First-principles data

Zr3C2S (P6_3/mmc) by r2SCAN → interband ε2 (0.5 eV) 48, interband ε2 (0.75 eV) 42, interband ε2 (1 eV) 28, interband ε2 (1.25 eV) 24, interband ε2 (1.5 eV) 19, interband ε2 (2 eV) 14